Computed values

compound  symmetry  system  theory  mean electron mass [m_e]
Sc2In3N5  C2/m  +3% uniaxial strain along [001]  r2SCAN  0.19